Computed values

Calculations on NiAu2Zn (P4mm, #99) with PBEsol yield a bulk modulus of 168 GPa.
With r2SCAN+rVV10, we obtain for C20H22Mo2N2O8 (P-1, #2) an elastic constant (C24) of -3.2 GPa, an elastic constant (C25) of -7.7 GPa, an elastic constant (C26) of 2.6 GPa, an elastic constant (C34) of -4.7 GPa, an elastic constant (C35) of 1.1 GPa and an elastic constant (C36) of 5.0 GPa.
With r2SCAN, we obtain for CaPt3As (I4mm, #107) a plasma frequency of 3.74 eV, a rms Fermi velocity of 4.18 ×10⁵ m/s, a resistivity times mean free path of 15.3 ×10⁻¹⁶ Ω m², a lowest plasma frequency of 3.49 eV, a highest plasma frequency of 4.19 eV and a resistivity times mean free path along best axis of 12.4 ×10⁻¹⁶ Ω m².
With r2SCAN, we obtain for L10 MnPd (P4/mmm) (+2% uniaxial strain along [001]) a mean transverse strain of -0.867 %.
With r2SCAN, we obtain for Ti3Nb2Mn (P2_1/m, #11) a states at the Fermi level per eV per atom of its element (Ti 3d) of 1.02, a states at the Fermi level per eV per atom of its element (Nb 4d) of 0.79 and a states at the Fermi level per eV per atom of its element (Mn 3d) of 0.92.
With r2SCAN+rVV10, we obtain for AgIrCl6 (C2, #5) a volume of 23.6 Å³/atom.
With r2SCAN+rVV10, we obtain for Ag2HgGeTe3Se (Cm, #8) a mean phonon frequency of 107 cm-1, a Debye temperature of the mean phonon frequency of 205 K, a widest phonon gap of 42 cm-1, a zero point energy of 19.9 meV/atom and an isochoric specific heat at 298 K of 0.204 J/(g K).
With r2SCAN, we obtain for Hf6IrBi2 (P-62m, #189) a unscreened plasma energy of free electrons of 3.47 eV, a least unscreened plasma energy over polarisations of 1.86 eV, a lowest plasmon of 17.88 eV, a sunlight absorbed by an opaque piece of 45 %, a daylight through a 10 nm film of 21 % and a width of hyperbolic range of 0.00 eV.
With r2SCAN+rVV10, we obtain for a neutral Sn vacancy defect in Sr2SnS4 (Ama2, #40) (Sn-rich) (remark: ends as S on Sn's site beside a vacancy of S) a change of net moment of 0.0 μB.
Calculations on ordered MgSn2S2.5Se0.5 (Pmm2, #25) with HSE06 yield a computed smallest direct gap of 0.920 eV.
Calculations on VRu2Rh5 (Fmm2, #42) with r2SCAN yield a computed band gap of 0.00 eV.
In the lab, WO3 (P21/c) shows a smallest direct gap of 3.5 eV (direct optical gap, photoelectrochemical). Calculations on WO3 (P2_12_12_1, #19) with r2SCAN yield a computed least direct gap with spin-orbit coupling of 2.18 eV.
Calculations on LaFeIrGe2 (I-4m2, #119) with r2SCAN yield a field gradient Vzz (Ge) of 8.12 ×10²¹ V/m², a field gradient's asymmetry (Ge) of 0.24, a quadrupole coupling size (Ge) of 38.5 MHz and a highest NQR line (Ge) of 6.39 MHz.
Calculations on Cs3Np2Cl9 (R-3c) with r2SCAN+U yield a nearest neighbours (Np–Cl) of 2.67 Å and a nearest neighbours (Cs–Cl) of 3.69 Å.
With r2SCAN+rVV10 with HSE06 band edges, we obtain for the orthorhombic K2S3(010)/tetragonal CaO2(001) heterointerface a valence offset (film less substrate) of 1.83 eV.
With r2SCAN, we obtain for CuIn (P6/mmm, #191) a plasma frequency of 6.58 eV, a rms Fermi velocity of 9.83 ×10⁵ m/s, a resistivity times mean free path of 11.6 ×10⁻¹⁶ Ω m², a lowest plasma frequency of 6.30 eV, a highest plasma frequency of 7.12 eV and a resistivity times mean free path along best axis of 10.3 ×10⁻¹⁶ Ω m².